First-principles data

crystal; space group; case; functional; remark; result; measured
scheelite-type AgTcO4(112) surface; -; -; band alignment (HSE06, as a correction to r2SCAN+rVV10); about 0.4 eV less on a face of like energy; HSE06 barrier height min(Φ_e, Φ_h) from TiO2 (rutile) -0.52 eV; -
NiAs-type MgTe; -; +1.5% (0001) biaxial strain; AM05; -; "lowest q = 0 optical phonon frequency ν_opt (minus sign if imaginary) 92.12 cm-1; average high-frequency dielectric constant 9.072; static refractive index n(0) averaged over directions 3.012; birefringence n_∥ − n_⊥ relative to the optic axis 0.014"; -
Ag2TeF6; P-31m; -; AM05; without LO-TO splitting; top zone-centre optical mode 474 cm-1; -
ScInAlN3; P3m1; neutral Sc antisite on the Al site (ScAl) (site 2 of 2), 36-atom simulation cell, with respect to the elemental phases; GGA-PBEsol; -; E_f -1.2 eV; -
Hf2ZrInC; P4/mmm; -; PET-OMat-S (machine-learned potential); -; lowest q = 0 optical phonon frequency ν_opt (minus sign if imaginary) 120.1 cm-1; -
Ca5MgS6; C2/m; -; r2SCAN shifted to the HSE06 gap; -; "zero-frequency electronic refractive index 2.14; electronic part of the relative permittivity (ε_el) 4.59; RI at 589 nm 2.22; double refraction at long wavelengths 0.000; Δn(589 nm) 0.000; V_d 21"; -
Au(311) surface; Im-3m; 12.2 Å thin film; HISS; -; theoretical band gap 0.0 eV; bulk Au (Fm-3m): band gap = 0 eV (a metal, no gap)
Cs2SeCl6; Fm-3m; -; r2SCAN+rVV10 shifted to the HSE06 gap; -; "E_onset (direct absorption, α = 10/μm) 3.56 eV; optical absorption coefficient for vertical transitions at a wavelength of 589 nm 0.00 per μm; ideal solar cell efficiency η (thickness L = 0.5 μm, direct absorption) 1.2 %"; -
BaSi(BO3)2; R-3; -; r²SCAN; -; "Bader volume averaged over Ba sites 23.4 Å³; Bader volume averaged over Si sites 2.5 Å³; Bader volume averaged over B sites 1.6 Å³; Bader volume averaged over O sites 13.5 Å³"; -
LaSe(100)/SiO2(001) [I-42d] junction; -; -; r2SCAN+rVV10; -; shortest interfacial contact distance 2.16 Å; -
Nb5Ga3; I4/mcm; neutral Ga monovacancy (VGa), Wyckoff position 4a at (0, 0, 0.25), Ga-rich limit; r²SCAN; -; E_f 3.1 eV; -
Zn3Al2Se6; R3; -; r²SCAN; -; "nearest-neighbour bond length d(Zn–Se) 2.37 Å; nearest-neighbour bond length d(Al–Se) 2.40 Å"; -
Na2Sr3NpO6; C2/m; 237Np Mössbauer spectrum; r²SCAN; -; δ(Np) relative to NpAl2 -8 mm/s; -
ScMg4Pd15; P4/mmm; -; r²SCAN; -; "plasma energy ħω_p 4.58 eV; Fermi velocity v_F (rms) 3.72 ×10⁵ m/s; interconnect figure of merit ρλ 10.7 ×10⁻¹⁶ Ω m²; ħω_p,min 4.02 eV; ω_p,max 4.84 eV; ρ_0λ along the best axis 9.97 ×10⁻¹⁶ Ω m²"; -
Pb2ZrTiO6; R3m; holes; HSE06 + SOC; -; "largest ratio of power factor to scattering time at 300 K 13 ×10¹⁰ W/(m K² s); largest ratio of power factor to scattering time at 600 K 33 ×10¹⁰ W/(m K² s); largest ratio of power factor to scattering time at 900 K 52 ×10¹⁰ W/(m K² s)"; -
TaPd4Pt; C2/m; -; r²SCAN; -; "Ta 5d orbital occupancy per atom 3.6; occupied Ta 5d band center relative to the Fermi level -3.44 eV; Pd 4d orbital occupancy per atom 9.2; occupied Pd 4d band center relative to the Fermi level -3.32 eV; Pt 5d orbital occupancy per atom 9.0; occupied Pt 5d band center relative to the Fermi level -3.52 eV"; -
film of Hf2N2S(01-11) on tetragonal GeO2(100); -; -; r2SCAN+rVV10 with HSE06 band edges; -; "VBM of Hf2N2S relative to GeO2 3.73 eV; CBM of Hf2N2S relative to GeO2 1.73 eV"; -
FePd2Ni5; I4/mmm; at 1.5 GPa; CHGNet 0.3.0 (machine-learned potential); -; volume 12 Å^3/atom; -
AlInAs2(100) [zincblende (110)]/RbLuSe2(10-14) junction; -; -; r2SCAN+rVV10; -; "ideal work of separation (W_sep) 0.65 J/m^2; shortest interfacial contact distance 2.45 Å; interface dipole potential step ΔV 1.24 eV"; -
Sr2Ni6Sn; C2/m; uniaxial strain ε = +0.5% along [100]; r²SCAN; -; volume 17 Å^3/atom; -
Pt7Ag5; Pmm2; -; r²SCAN; -; resistivity × MFP, worst axis 19.7 ×10⁻¹⁶ Ω m²; -
Ta3Rh2Pt3; Immm; -; r²SCAN; -; "DOS(E_F) (with SOC) 0.62 per eV per atom; E_coh with spin-orbit coupling 6.72 eV per atom"; -
Ba2SrZn; P4mm; -; r²SCAN; -; number of interstitial electrons per formula unit 0.04; -
HfPd2Si; P63/mmc; -; LAK; -; density of states within about 0.2 eV of the Fermi energy 0.637 states/eV per atom; -
KLiSnS2; C2/m; -; DD-RSH-CAM; -; theoretical band gap 3.0 eV; -
TiRh3; Pm-3m; Ti 2p core level, reference: titanium, in space group 194; r²SCAN; -; "E_B referred to the Fermi level 454.26 eV; BE shift 0.46 eV; initial-state component of the XPS chemical shift 0.35 eV; core-level shift due to final-state effects 0.11 eV"; -
alpha-Zr5Si4(100) surface; -; terminated by Si over a half layer of Zr and Zr2Si; r²SCAN; -; E_vac − E_F 4.0 eV; -
GaAs; P42/mnm; -; r2SCAN+rVV10; -; "avg. Bader charge (Ga) 0.77 e; avg. Bader charge (As) -0.77 e"; -
La2NiPtN; P21/m; -; r²SCAN; -; "nearest-neighbour bond length d(Ni–N) 1.87 Å; nearest-neighbour bond length d(La–N) 2.38 Å; nearest-neighbour bond length d(Ni–Pt) 2.48 Å"; -
Ca2LuRuO6; P21/c; -; r²SCAN; -; formation energy -2.7 eV per atom; -
La2Y4Sb3N2; I4/mmm; -; r2SCAN+rVV10; -; "La 5d PDOS at E_F (states/eV/La atom) 1.27; La 4f PDOS at E_F (states/eV/La atom) 0.085; Y 4d PDOS at E_F (states/eV/Y atom) 0.60; Sb 5s PDOS at E_F (states/eV/Sb atom) 0.004; Sb 5p PDOS at E_F (states/eV/Sb atom) 0.061; N 2p PDOS at E_F (states/eV/N atom) 0.058"; -
beta-Si3N4; P63/m; Ge–C complex (GeSi–CSi); HSE06; "the host may rearrange around C_Si–Ge_Si(-4); some electrons of C_Si–Ge_Si(-4) may be the host's own; C_Si–Ge_Si(-4) may not be converged"; net spin moment at charge -4 0 μB; -